zinc-blende SiC by HSE06 -> magnetic moment per atom 0.0 μB per atom
Ca2PdN2 (space group I4/mmm) by r2SCAN -> resistivity ρ at 300 K 36 micro-ohm cm
Ba2SnTe3 (space group C2/c) by r²SCAN+rVV10 -> computed Eg (direct) 1.97 eV, computed electronic band gap Eg with SOC included 1.86 eV
CaAu4Cd2 (space group I4/mmm) by r2SCAN -> Drude plasma frequency in the a direction 5.7 eV, c-axis plasma frequency 5.4 eV